Simulation summary

Calculations on Se<sub>2</sub>O<sub>2</sub>F<sub>2</sub> [C2] with r2SCAN and r2SCAN+rVV10 yield a refractive indices for light polarised (at θ = 8° from z and φ = 180° from x) of 1.838, a refractive indices for light polarised (along b) of 1.893 and a refractive indices for light polarised (at θ = 82° from z and φ = 0° from x) of 2.280.
With r²SCAN, we obtain for Cu<sub>2</sub>ZnSiTe<sub>2</sub>S<sub>2</sub> [C2] a refractive indices for light polarised (at θ = 34° from z and φ = 180° from x) of 2.899, a refractive indices for light polarised (along b) of 2.936 and a refractive indices for light polarised (at θ = 56° from z and φ = 0° from x) of 3.052.
Calculations on ferroelectric RbH<sub>2</sub>PO<sub>4</sub> [Fdd2] with r²SCAN yield a refractive indices for light polarised (along a) of 1.498, a refractive indices for light polarised (along b) of 1.511 and a refractive indices for light polarised (along c) of 1.478. Measurements on RbH2PO4 (I-42d) find a refractive index of 1.5056 (single crystal, at 624.5 nm, in the basal plane) and a refractive index of 1.4857 (at 435.8 nm, along c, 298 K).
Calculations on wurtzite CdTe with r2SCAN and r2SCAN+rVV10 yield a refractive indices for light polarised (across c) of 2.689 and a refractive indices for light polarised (along c) of 2.711. As measured, CdTe (F-43m) has a refractive index of 2.69 (single crystal, typical value) and a refractive index of 2.75 (at 1400 nm).
With r²SCAN, we obtain for AlSbO<sub>4</sub> [I4<sub>1</sub>md] a refractive indices for light polarised (across c) of 1.895 and a refractive indices for light polarised (along c) of 1.953.
With r²SCAN, we obtain for ordered Sn<sub>0.25</sub>Ge<sub>0.5</sub>Si<sub>0.25</sub> [I-42d] a refractive indices for light polarised (across c) of 4.034 and a refractive indices for light polarised (along c) of 3.997.
With r²SCAN, we obtain for ferroelectric LiNbO<sub>3</sub> a refractive indices for light polarised (across c) of 2.233 and a refractive indices for light polarised (along c) of 2.175. When it is measured, the refractive index is 2.286 (ferroelectric, trigonal, single crystal, at 633 nm, in the basal plane) and the refractive index is 2.16 (single crystal, along c, approximate).